Computed values

r2SCAN run on monoclinic Ga1 S5 Sc6 (C2/m, monoclinic) finished: states at the Fermi level = 0.40 per eV per atom